According to r2SCAN, LaWB4 (space group No. 55) has a Bader partial charge averaged over La sites of 1.56 e, a Bader partial charge averaged over W sites of 0.83 e and a Bader partial charge averaged over B sites of -0.60 e. At the r2SCAN+rVV10 level, Nd3Au3Bi4(1 0 0) surface (space group No. 220) (top layer half a layer of Nd2Au2, then 2 Bi) (remark: 4f levels left out) shows an isotropic surface stress f (tensile positive) of 1.1 N/m. At the r2SCAN+rVV10 shifted to the HSE06 gap level, Rb6O2Se (space group P31m) shows a calculated onset energy in excess of the band gap E_g of 0.30 eV, an absorption threshold for vertical transitions at α = 10 μm⁻¹ of 3.60 eV, an α at 589 nm (direct transitions only) of 0.00 per μm and a limiting efficiency of a 0.5-micrometre-thick solar cell based on the direct absorption spectrum of 9.1 %. At the r2SCAN level, the Lu 4d core level of pyrochlore Lu2Ti2O7 (reference: lutetium, in space group 194) shows a chemical shift of the core level of -0.95 eV, an initial-state contribution to the core-level shift of -2.88 eV and a final-state screening contribution to the chemical shift of 1.93 eV. At the r2SCAN level, ordered Mg0.75Zn0.25S (space group No. 31) shows a high-frequency dielectric constant ε_∞ (r2SCAN) of 4.11. According to rVV10, C10H24As2O4 (space group No. 12) has a lowest optical phonon frequency at Γ (imaginary shown as negative) of -174.5 cm^-1. At the r2SCAN level, CuNi3Se4 (space group No. 115) shows a ħω_p of 3.22 eV, a square root of the mean-square Fermi velocity of 2.99 ×10⁵ m/s, an interconnect figure of merit ρλ of 15.2 ×10⁻¹⁶ Ω m², a minimum plasma frequency of 2.22 eV, a largest principal plasma frequency of 3.61 eV and a best-axis ρλ of 12.3 ×10⁻¹⁶ Ω m². At the LDA level, InAl3AsP3 (space group No. 25) shows a mixing energy relative to InAl3As4 and InAl3P4 in the Pmm2 structure of 4.431 meV per atom. According to r2SCAN+rVV10, Cs2BaI2Cl2 (space group No. 139) has an E_hull of 97 meV per atom, a cohesive energy of the solid of 3.56 eV/atom, a density of 3.61 g/cm^3 and a formation energy per atom including spin-orbit coupling of -2.224 eV/atom. At the r2SCAN level, NaAlSeS (space group No. 24) shows a ΔE(VB1–VB2) of 0.17 eV. According to PBEsol, Sc2TeSeH2 (space group P-6m2) has a calculated E_gap of 0.6 eV. At the HSE06+SOC level, p-type carriers in SrHfO3 (space group No. 127) shows a Seebeck coefficient at 900 K and a carrier concentration of 1e+18 cm⁻³ of 832 uV/K, a Seebeck coefficient at 900 K and a carrier concentration of 1e+19 cm⁻³ of 633 uV/K, a Seebeck coefficient at 900 K and a carrier concentration of 1e+20 cm⁻³ of 436 uV/K and a Seebeck coefficient at 900 K and a carrier concentration of 1e+21 cm⁻³ of 247 uV/K. At the r2SCAN+rVV10 level, C8H14CaN4O8S2 (space group No. 2) shows a shortest Ca–O distance of 2.33 Å. According to r2SCAN, amorphous SiO2/largely crystalline HfO2 with an oxide layer of 75% Al and 25% Li (remark: a learned potential made the glass) has a ΔV_th of -0.305 V, a Δt (thickness added to the stack) of 1.710 Å and a formation energy per cation from the crystalline oxide of 0.086 eV. At the r2SCAN+U level, ZnFeMoO4 (space group Imma) shows a heat of formation of -1.8 eV/atom. At the HSE06 level, fergusonite GdNbO4 (+2% axial strain along [010] at fixed cross-section) shows a total magnetic moment per atom of 1.2 μ_B/atom. At the r2SCAN+rVV10 shifted to the HSE06 gap level, RbPrHgSe3 (space group Cmcm) (remark: 4f levels left out) shows a calculated onset energy in excess of the band gap E_g of 0.07 eV, an absorption threshold for vertical transitions at α = 10 μm⁻¹ of 3.15 eV, an α at 589 nm (direct transitions only) of 0.00 per μm and a limiting efficiency of a 0.5-micrometre-thick solar cell based on the direct absorption spectrum of 17.8 %. At the MACE-MPA-0 (machine-learned potential) level, Mo3Ir4Co (space group Cmm2) shows a heat of formation of -0.1 eV/atom. At the r2SCAN level, Hf2ZnP (space group No. 11) shows a 5d-projected electron count per Hf site in the occupied bands of 3.4, a hafnium 5d band centre (filled states only, Fermi level at zero) of -2.41 eV, a 3d-projected electron count per Zn site in the occupied bands of 9.9, a zinc 3d band centre (filled states only, Fermi level at zero) of -7.88 eV, a 3p-projected electron count per P site in the occupied bands of 3.8 and a phosphorus 3p band centre (filled states only, Fermi level at zero) of -4.73 eV. According to r2SCAN, Ba2Pt3 (space group P-3m1) has a density of 8.27 g/cm^3, an energy relative to competing phases of 255 meV per atom, a cohesive energy of the solid of 4.87 eV/atom and a DOS at E_F of 0.46 per eV per atom. According to r2SCAN, CaY2ZrN4 (space group No. 10) has a second-order elastic constant C11 of 368 GPa, a second-order elastic constant C12 of 85.1 GPa, a second-order elastic constant C13 of 84.7 GPa, a second-order elastic constant C22 of 350 GPa, a second-order elastic constant C23 of 80.9 GPa and a second-order elastic constant C33 of 351 GPa. According to r2SCAN, Li2CaNpF8 (space group No. 5) has a shortest Li–F distance of 1.89 Å, a shortest Np–F distance of 2.24 Å and a shortest Ca–F distance of 2.31 Å. According to PET-MAD-S 1.6+D3(BJ) (machine-learned potential), PSe2S3F (space group No. 1) (remark: without LO-TO splitting) has a top zone-centre optical mode of 765 cm^-1. At the r2SCAN+U level, BaHo2NiO5 (space group Immm) shows a bulk elastic modulus of 150 GPa.